First-principles data

compound  symmetry  case  functional  remark  result
Fe7PtN2  Fm-3m  -  r²SCAN  -  density 9.14 g cm⁻³; formation energy with respect to competing phases 11 meV/atom; cohesive energy E$_{c}$ 4.94 eV/atom; total density of states (TDOS) at E$_{F}$ 0.38 per eV per atom
PbIrLiH$_{6}$  #216  -  r²SCAN  -  formation energy relative to the convex hull 11 meV/atom; cohesive energy E$_{c}$ 3.03 eV/atom; density 7.02 g cm⁻³; ΔE$_{f}$ with SOC -0.159 eV/atom
HfIn$_{3}$F$_{7}$  #8  electrons  HSE06+SOC  -  Seebeck coefficient (1e+18 cm⁻³ doping, 900 K) -651 μV/K; Seebeck coefficient (1e+19 cm⁻³ doping, 900 K) -453 μV/K; Seebeck coefficient (1e+20 cm⁻³ doping, 900 K) -258 μV/K; Seebeck coefficient (1e+21 cm⁻³ doping, 900 K) -97 μV/K
MoW$_{3}$Tl$_{2}$O$_{12}$  #12  -  r2SCAN+U  -  formation energy relative to the convex hull 29 meV/atom; density 7.52 g cm⁻³
Ge$_{4}$SSe$_{3}$  #6  uniaxial strain ε = +1% along [010]  r2SCAN+rVV10  -  d$_{max}$ from Se to its first coordination shell 2.565 angstrom; strain averaged over the two transverse directions -0.458 %
spinel Ga$_{2}$ZnO$_{4}$  -  calculated at 600 K  r²SCAN  -  50% thermal conductivity accumulation frequency 59 cm-1; 90% thermal conductivity accumulation frequency 188 cm-1
amorphous Si2N2O  -  Se on N's site, mean over sites  HSE  this method failed its lab check in oxides; a learned potential made the glass  effective electron–electron correlation energy U (charge state 0) -0.93 eV
low-temperature Al$_{11}$Mn$_{4}$  -  neutral Al vacancy, 2i site at (0.07, 0.84, 0.32), Al-rich conditions  r²SCAN  -  unrelaxed formation energy E$_{f}$ 1.64 eV; change in net magnetic moment -1.5 μ_B